Simulation summary

Formula; Space group; Case; Method; Remark; Result; experimental value
CoYSi; P4/nmm; -; SevenNet-l3i5 (machine-learned potential); -; lowest optical phonon at the zone centre (negative if imaginary) 126.0 cm⁻¹; -
lanthanum-silicon-oxygen glass (18.2 at.% La, 18.2 at.% Si and 63.6 at.% O); -; Pt_Si defect; HSE06; "this method missed its lab check; a learned potential made the glass"; "standard deviation over sites of the vertical level above valence band (charge -3 to -4) 0.63 eV; standard deviation over sites of the vertical level above valence band (charge -4 to -3) 0.40 eV"; -
RbVO8P2; P2_1/c; -; r²SCAN; -; "bulk over shear modulus 1.56; longitudinal sound speed 4.08 km/s; transverse sound speed 2.40 km/s; mean sound speed 2.66 km/s; Debye temperature 323 K; minimum lattice thermal conductivity 0.82 W/(m K)"; -
In5Rh2La; Immm; -; r²SCAN; -; "colour CIELAB (L*) 76; colour CIELAB (a*) 3; colour CIELAB (b*) 1; colour CIELAB (C*) 3"; -
K2PuSnBr8; P2/m; -; r2SCAN+U; -; "energy above hull 97 meV/atom; density 3.95 g/cm³"; -
(001) V3CuO8 surface; P-1; Cu termination above O, from the bulk band edges; r²SCAN; -; surface ionization energy 5.94 eV; -
CdTe; -; Ar migration by the interstitial mechanism, zinc-blende, charge 0; r²SCAN; this method missed its lab check; migration barrier (in all three dimensions) 0.92 eV; -
CdSe; Fm-3m; -; r²SCAN; -; computed band gap 0.00 eV; CdSe (phase not stated): band gap 1.74 eV (direct, approximate)
AlLiNa2P2; Cmce; electron transport; HSE06 with spin–orbit coupling; -; "Seebeck coefficient at 600 K (doping 1e+18 per cm³) -628 μV/K; Seebeck coefficient at 600 K (doping 1e+19 per cm³) -430 μV/K; Seebeck coefficient at 600 K (doping 1e+20 per cm³) -237 μV/K; Seebeck coefficient at 600 K (doping 1e+21 per cm³) -78 μV/K"; -
CsCN5; P21/c; -; r²SCAN; -; "shear modulus 7.1 GPa; Young's modulus 19.1 GPa; Poisson ratio 0.34; density 3.11 g/cm³; hydrostatic bulk modulus 19.4 GPa; universal anisotropy index 1.1"; -
MnCaRbCl5; C2/c; -; r2SCAN+U+rVV10; -; "effective density of valence states at 300 K 4.9e+19 per cm³; distance to the next valence band of its spin 0.07 eV; distance to the valence top of the other spin 0.73 eV"; -
ZrHfSe2Te2; P-3m1; -; HSE06+D3(BJ); -; density of states within about 0.2 eV of the Fermi level 0.175 states/eV per atom; -
CsGaBr4; Pnma; -; r2SCAN+rVV10; -; "hole mass (along b) 1.4 m_e; hole mass (along c) 26 m_e; hole mass (along a) 43 m_e"; -
AgIn4AlTe8; P-42m; -; r2SCAN and r2SCAN+rVV10; -; "electronic permittivity 8.90; ionic permittivity 3.04; refractive index 2.98; birefringence 0.019; reflectance below the gap 0.248; electronic polarisability 83.1 Å³ per formula unit"; -
ReMoS2Se2; Pm; -; TASK; -; density of states within about 0.2 eV of the Fermi level 0.485 states/eV per atom; -
La4SnCBi; Cmcm; -; r²SCAN; -; "magnetisation 0.025 T; spin polarisation at Fermi level 34 %"; -
GaPt2Y; P6_3/mmc; -; r²SCAN; -; "interband ε2 (0.5 eV) 84; interband ε2 (0.75 eV) 49; interband ε2 (1 eV) 32; interband ε2 (1.25 eV) 23; interband ε2 (1.5 eV) 19; interband ε2 (2 eV) 11"; -
Ir8V; I4/mmm; -; r²SCAN; -; bulk modulus 363 GPa; -
CaMg4Ir; Pmma; -; r²SCAN; -; "elastic constant (C44) 31.5 GPa; elastic constant (C55) 25.6 GPa; elastic constant (C66) 34.5 GPa"; -
C9H10O4; P1; -; HSE06; -; computed band gap 4.02 eV; -
Ga2SrSi2O8; P2_1/c; for T = 600 K; r²SCAN; -; "frequency below which heat is carried (50%) 45 cm-1; frequency below which heat is carried (90%) 141 cm-1"; -
ZnHgS2; R3m; -; r²SCAN; -; "density 6.06 g/cm³; energy above competing phases 53 meV/atom; cohesive energy 2.52 eV/atom"; -
AgMg2Sc2; I4/mmm; -; r²SCAN; -; "resistivity at 300 K (a) 27 μΩ cm; resistivity at 300 K (c) 44 μΩ cm"; -
ZnCdMg2Se4; R3m; -; PBEsol+D3(BJ); -; volume 24.9 Å³ per atom; -
AgBi3O10P2; P1; Pb_Bi defect, Wyckoff position 1a at (0.18, 0.59, 0.07), chemical potentials set by the host's decomposition phases; r2SCAN with HSE06 band edges; further charges may be stable; formation energy with Fermi level in mid gap 0.41 eV; -
CaAg4In6; I-42m; -; r²SCAN; -; "plasma frequency 4.65 eV; rms Fermi velocity 7.73 ×10⁵ m/s; resistivity times mean free path 18.9 ×10⁻¹⁶ Ω m²; lowest plasma frequency 4.26 eV; highest plasma frequency 4.84 eV; resistivity times mean free path along best axis 17.7 ×10⁻¹⁶ Ω m²"; -
o-HfO2; Pca2_1; nearest-neighbor Zr_Hf–Zr_Hf pair; HSE06; -; "binding energy (positive if they attract) (Zr_Hf(0) + Zr_Hf(0) → Zr_Hf–Zr_Hf(0)) 0.00 eV; binding energy (positive if they attract) (Zr_Hf(-1) + Zr_Hf(0) → Zr_Hf–Zr_Hf(-1)) 0.14 eV"; -
TiFe8O14; R3; -; r2SCAN+U; -; computed band gap 2.30 eV; -
Al3Zn6Ag; P-3m1; -; r²SCAN; -; "plasma frequency 8.22 eV; rms Fermi velocity 12.3 ×10⁵ m/s; resistivity times mean free path 9.46 ×10⁻¹⁶ Ω m²; lowest plasma frequency 7.45 eV; highest plasma frequency 8.57 eV; resistivity times mean free path along best axis 8.88 ×10⁻¹⁶ Ω m²"; -
IrLiNaF6; P-31c; -; r²SCAN; -; "effective density of valence states at 300 K 1.9e+21 per cm³; distance to the next valence band of its spin 0.00 eV; distance to the valence top of the other spin 0.28 eV"; -
TaP (001) on top of VB2 (10-12); -; -; r2SCAN+rVV10; -; "shortest distance across 2.22 Å; contact potential 0.65 eV"; -
V2MnS3; R-3c; -; PBEsol+DMFT at 600 K, paramagnetic; -; "largest instantaneous local moment along one axis by DMFT 4.72 μB; paramagnet's largest lasting local moment along one axis by DMFT 4.68 μB; gap of the paramagnet by DMFT 1.1 eV"; -